Computed values

1. As2TeS2 (space group C2/m): rev-vdW-DF2 chain–chain binding energy E_bind 385 meV/Å, ΔE (isolated chain − lowest-energy solid) 433 meV/Å